DFT results

[r2SCAN] Cr4NiSb5 in C2, monoclinic: volume of the unit cell (Z = 4) = 818.0 Å³
[r2SCAN+rVV10] Rb3Sn2O3Br in P-3m1, trigonal: unit cell volume (Z = 1) = 232.6 Å³